Simulation summary

Al₂Ru (I4/mmm); Meep, on r2SCAN; wire-grid polarisation extinction ratio for 365 nm light 53.5 dB; wire grid polarizer transmission (365 nm) 57 %
Sn₂Ag₆Mg (P4₂/mnm); r²SCAN; mean Bader atomic volume of magnesium 6.4 Å3; mean Bader atomic volume of silver 19.5 Å3; mean Bader atomic volume of tin 23.4 Å3
Hf₂S (P6₃/mmc), uniaxial [112̄0] strain of -1.2%; HSE06 (remark: doubtful); electronic DOS in a window of about ±0.2 eV centered on the Fermi energy 0.350 states/eV per atom
Ag₂CaF₈ (P4/mcc); r²SCAN; vibrational free energy F_vib at T = 50 K 49 meV/atom; vibrational free energy F_vib at T = 100 K 46 meV/atom; vibrational free energy F_vib at T = 200 K 31 meV/atom; vibrational free energy F_vib at T = 298 K 8 meV/atom; vibrational free energy F_vib at T = 600 K -104 meV/atom; vibrational free energy F_vib at T = 1000 K -310 meV/atom
Pm3AuO6 (P-1); r²SCAN; me* 1.90 m₀
diopside-type MgCaGe₂O₆; r²SCAN; calculated min. direct gap 3.55 eV
MnMo₄Ta₅ (P4/mmm); PBEsol + SOC; EPC constant λ 0.22; relative contribution of the three lowest phonon branches to λ 13 %; superconducting transition temperature 0.00 K; anisotropic superconducting transition temperature 0.00 K; phonon-enhanced Sommerfeld coefficient 14 mJ/(K² mol of formula units); total DOS at the Fermi level (both spins) 0.49 per eV per atom
MnCo₂S₄ (Fd3̄m); r2SCAN and HSE06; highest LO frequency of the IR-active modes 382 cm^-1
MAB phase AlMn₂B₂ (Cmmm), Vac_Al×, in the aluminum-rich limit; r²SCAN; variation of the total magnetic moment 0.0 Bohr magnetons
Yb(H2SO4)2(HSO4)2 (P-1); r2SCAN+rVV10; C24 6.7 GPa; C25 7.0 GPa; C26 1.9 GPa; C34 2.5 GPa; C35 -3.2 GPa; C36 4.8 GPa
V12Al3Sn (Pmmm); r²SCAN; tin electric field gradient (Vzz) 2.21 ×10²¹ V/m²; EFG asymmetry parameter η at the Sn site 0.37
SnPt₉Mg₂ (P4/mmm); r²SCAN; unscreened free-electron (Drude) plasma energy 4.33 eV; minimum principal-axis bare plasma energy ħω_p,min 3.42 eV; lowest plasmon excitation energy 19.39 eV; fraction of incident sunlight absorbed by an opaque specimen 37 %; visible light transmittance of a 10 nm film 12 %; hyperbolic spectral bandwidth Δ(ħω) 0.00 eV
Cu₂CeNa₂Se₄ (C2/m); r²SCAN; calculated min. direct gap 0.28 eV
AlSb (P4₂/mnm); PET-MAD-S 1.6 (machine-learned potential); heat of formation -0.19 eV/atom [experimental value: AlSb (F-43m): formation enthalpy -0.26 eV/atom]
LuFrSe₂ (R3̄m), +1.6% biaxial strain in (101̄0), no Poisson relaxation; PBEsol; lowest zone-center optical phonon frequency (negative if imaginary) 40.30 cm^-1; average ε∞ 6.150; orientationally averaged refractive index in the long-wavelength limit 2.480
spinel CdTm₂S₄; r²SCAN; highest LO frequency of the IR-active modes 327 cm^-1